Si vacancy in thortveitite (Sc2Si2O7) [C2/m] was studied in HSE06 (remark: further charges may be stable), where its transition level ε(2−/4−) measured from the VBM equals 3.27 eV and its transition level ε(2−/4−) measured down from the CBM equals 3.11 eV. Within r²SCAN+rVV10, Cr₃C(010) grown on La₂SiO₅(010) (remark: this method failed a lab check: work of separation) is found to have a W_sep of 1.78 J m⁻².